Within r2SCAN+rVV10, GaInMnS4 [R3m] (at 600 K) is found to have a median speed (heat carriers along the best direction) of 1.7 km/s and a median lifetime (heat carriers along the best direction) of 5.4 ps.